largely disordered Tc3Sr on amorphous Al2O3 with 4.5 O/nm² between them
functional: r²SCAN
remark: a learned potential made the glass
workfunction of the detached gate metal: 2.816 eV

Au3Pt electrode on a-Al2O3
functional: r²SCAN
remark: a learned potential made the glass
workfunction of the detached gate metal: 5.32 eV
unrelaxed work of adhesion: 0.669 J/m2